Computed values

r2SCAN gives tetragonal Y$_{5}$PdAl$_{4}$ [No. 123] (remark: metallic, and in good metals electrons carry most of the heat) a bulk over shear modulus of 1.99, a longitudinal sound speed of 4.99 km/s, a transverse sound speed of 2.74 km/s, a mean sound speed of 3.05 km/s, a Debye temperature of 320 K and a minimum lattice thermal conductivity of 0.72 W/(m K). r²SCAN+rVV10 gives tetragonal Sc$_{4}$SnTe$_{3}$ [No. 139] (remark: metallic, and in good metals electrons carry most of the heat) a bulk over shear modulus of 1.71, a longitudinal sound speed of 4.66 km/s, a transverse sound speed of 2.67 km/s, a mean sound speed of 2.96 km/s, a Debye temperature of 301 K and a minimum lattice thermal conductivity of 0.65 W/(m K). r2SCAN predicts that trigonal Ti$_{10}$CuSn$_{6}$ [No. 162] (remark: metallic, and in good metals electrons carry most of the heat) has a bulk over shear modulus of 2.48, a longitudinal sound speed of 5.10 km/s, a transverse sound speed of 2.61 km/s, a mean sound speed of 2.93 km/s, a Debye temperature of 329 K and a minimum lattice thermal conductivity of 0.82 W/(m K). r²SCAN+rVV10 gives hydrohalite (NaCl·2H$_{2}$O) a bulk over shear modulus of 2.80, a longitudinal sound speed of 4.42 km/s, a transverse sound speed of 2.18 km/s, a mean sound speed of 2.44 km/s, a Debye temperature of 323 K and a minimum lattice thermal conductivity of 0.96 W/(m K). r2SCAN predicts that AgZn14Al [Amm2] (remark: metallic, and in good metals electrons carry most of the heat) has a bulk over shear modulus of 2.10, a longitudinal sound speed of 3.95 km/s, a transverse sound speed of 2.13 km/s, a mean sound speed of 2.38 km/s, a Debye temperature of 288 K and a minimum lattice thermal conductivity of 0.76 W/(m K). r²SCAN+U gives cubic YCo$_{4}$Au$_{3}$O$_{12}$ [No. 204] a bulk over shear modulus of 1.73, a longitudinal sound speed of 6.70 km/s, a transverse sound speed of 3.82 km/s, a mean sound speed of 4.25 km/s, a Debye temperature of 591 K and a minimum lattice thermal conductivity of 1.7 W/(m K). r²SCAN+rVV10 gives triclinic Ba$_{2}$Te$_{2}$S$_{5}$ [No. 2] a bulk over shear modulus of 2.61, a longitudinal sound speed of 3.11 km/s, a transverse sound speed of 1.57 km/s, a mean sound speed of 1.76 km/s, a Debye temperature of 168 K and a minimum lattice thermal conductivity of 0.36 W/(m K). r2SCAN gives orthorhombic BaPd$_{2}$Al$_{5}$ [No. 71] (remark: metallic, and in good metals electrons carry most of the heat) a bulk over shear modulus of 1.52, a longitudinal sound speed of 5.18 km/s, a transverse sound speed of 3.07 km/s, a mean sound speed of 3.40 km/s, a Debye temperature of 374 K and a minimum lattice thermal conductivity of 0.86 W/(m K).